DFT results

monoclinic Ga2O3, Ge_Ga center, site 4i at 0.09 0 0.29 | HSE06 (remark: further charges may be stable) | E(+/0) - E_VBM: 4.18 eV | E_CBM - E(+/0): 0.03 eV; vs measured: Ga2O3 (β, C2/m): defect level below the conduction band = 30 meV (for Ge, donor, low donor concentration limit, approximate, temperature-dependent Hall effect), defect level below the conduction band = 17.5 meV (for Ge, donor)
HfZrO4 (Pc), Hf vacancy, an ordered alloy | HSE06 (remark: v_Hf(0) can rearrange into a lower defect; the host may rearrange around v_Hf(0); the host may rearrange around v_Hf(-1); v_Hf can rearrange into a lower defect) | E(0/−) - E_VBM: 1.56 eV | E_CBM - E(0/−): 4.02 eV
dolomite-type BaTi(BO3)2 (#148), Nb_Ti center | r2SCAN with HSE06 band edges (remark: further charges may be stable; The perfect crystal gains by a distortion that a defect or a carrier set off in another calculation, so it is probably unstable at 0 K, and these numbers are for the undistorted form) | E(+/0) - E_VBM: 3.26 eV
amorphous La2O3, Ge on La's site, mean over sites | HSE06 (remark: this method failed its lab check; a learned potential made the glass) | E(+/0) - E_VBM: 4.04 eV | E_CBM - E(+/0): 0.71 eV | E(0/−) - E_VBM: 2.06 eV | E_CBM - E(0/−): 2.69 eV | E(+/−) - E_VBM: 3.05 eV | E_CBM - E(+/−): 1.70 eV
Ge1 O5 Pb3 (#4), Sb_Ge center | HSE06 | E(+/−) - E_VBM: 2.21 eV | E_CBM - E(+/−): 1.10 eV
Cu2 Hg1 S3 Se1 Sn1 (#8), Al_Sn center | r2SCAN with HSE06 band edges | E(0/−) - E_VBM: 0.05 eV | E_CBM - E(0/−): 0.57 eV
GaVO4 (Cmcm), Mo on V's site | HSE06 (remark: further charges may be stable) | E(+/0) - E_VBM: 3.85 eV | E_CBM - E(+/0): 0.91 eV
Cs1 Ho1 Te3 Zn1 (#63), F_Te center, site 8f at 0 0.38 0.56 | r2SCAN+rVV10 with HSE06 band edges (remark: further charges may be stable; 4f levels left out) | E(+/−) - E_VBM: 1.35 eV | E_CBM - E(+/−): 0.73 eV
cotunnite-type CaF2, V_F center, site 4c at 0.48 0.25 0.84 | HSE06 | E(+/0) - E_VBM: 7.52 eV | E_CBM - E(+/0): 2.50 eV | E(0/−) - E_VBM: 8.47 eV | E_CBM - E(0/−): 1.55 eV
alpha-SnO (#129), Y_Sn-H_i complex | HSE06 (remark: at or just beyond a band edge in HSE06) | E(2+/0) - E_VBM: -0.05 eV | E_CBM - E(2+/0): 0.67 eV
As4 Cd1 In4 S1 (#160), V_Cd center | r2SCAN+rVV10 with HSE06 band edges | E(0/−) - E_VBM: 0.04 eV | E_CBM - E(0/−): 0.44 eV | E(−/2−) - E_VBM: 0.15 eV | E_CBM - E(−/2−): 0.32 eV
O1 Zn1, Cl_O-Sn_Zn complex | PBE0 | E(3+/+) - E_VBM: 2.39 eV
Ba4 Bi2 O1 (#107), V_O center | HSE06 (remark: further charges may be stable) | E(2+/+) - E_VBM: 0.09 eV | E_CBM - E(2+/+): 0.98 eV
rhombohedral AlF3, Ru_i center | r2SCAN with HSE06 band edges (remark: further charges may be stable) | E(0/−) - E_VBM: 8.46 eV | E_CBM - E(0/−): 2.05 eV | E(−/2−) - E_VBM: 9.71 eV | E_CBM - E(−/2−): 0.80 eV
Mg4ZnSe5 (R3m), Li on Zn's site | r2SCAN+rVV10 with HSE06 band edges (remark: further charges may be stable) | E(0/−) - E_VBM: 0.85 eV | E_CBM - E(0/−): 2.20 eV
HfO2 (Pca21), W on Hf's site | HSE06 (remark: some electrons of W_Hf(-4) may be the host's own) | E(3−/4−) - E_VBM: 5.43 eV | E_CBM - E(3−/4−): 0.66 eV